DFT results

Interstitial Hf in orthorhombic-I HfO2 [Pbca] was studied in HSE, where its transition level above valence band (+5/+4) equals 0.31 eV, its transition level below conduction band (+5/+4) equals 5.66 eV, its transition level above valence band (+4/+3) equals 3.69 eV, its transition level below conduction band (+4/+3) equals 2.28 eV, its transition level above valence band (+1/0) equals 4.48 eV and its transition level below conduction band (+1/0) equals 1.49 eV. Within r2SCAN+rVV10 with HSE06 band edges, interstitial Se (Se$_{\mathrm{i}}$) in α-SnSe [Pnma] (remark: further charges may be stable) is found to have a transition level above valence band (0/-2) of 0.84 eV and a transition level below conduction band (0/-2) of 0.21 eV. Within DD-RSH-CAM, substitutional F on the Se site (F$_{\mathrm{Se}}$) in ZrSe$_{3}$ [P2$_{1}$/m] (on the 2e position, fractional coordinates 0.74, 0.25, 0.45) (remark: further charges may be stable) is found to have a transition level above valence band (+1/0) of 1.06 eV and a transition level below conduction band (+1/0) of 0.04 eV. A Cu antisite on the Si site (Cu$_{\mathrm{Si}}$) in CuSi$_{2}$P$_{3}$ [Cc] (on the 4a site, fractional coordinates 0.01, 0.25, 0.5) was studied in r2SCAN with HSE06 band edges (remark: further charges may be stable), where its transition level above valence band (0/-1) equals 0.05 eV, its transition level below conduction band (0/-1) equals 0.93 eV, its transition level above valence band (-1/-2) equals 0.51 eV, its transition level below conduction band (-1/-2) equals 0.47 eV, its transition level above valence band (-2/-3) equals 0.88 eV and its transition level below conduction band (-2/-3) equals 0.10 eV. Within HSE, a Sb monovacancy (V$_{\mathrm{Sb}}$) in tetradymite-type Sb$_{2}$Te$_{2}$Se is found to have a transition level above valence band (0/-1) of 0.00 eV, a transition level below conduction band (0/-1) of 0.35 eV, a transition level above valence band (-1/-2) of 0.00 eV, a transition level below conduction band (-1/-2) of 0.35 eV, a transition level above valence band (-2/-3) of 0.00 eV and a transition level below conduction band (-2/-3) of 0.35 eV. Within r2SCAN with HSE06 band edges, substitutional N on the Ge site (N$_{\mathrm{Ge}}$) in LiAlGe [F$\bar{4}$3m] is found to have a transition level above valence band (+1/0) of 0.28 eV and a transition level below conduction band (+1/0) of 0.14 eV. Within HSE, a Li interstitial (Li$_{\mathrm{i}}$) in LaHPo [P$\bar{6}$m2] is found to have a transition level above valence band (+1/0) of 2.22 eV and a transition level below conduction band (+1/0) of 0.02 eV.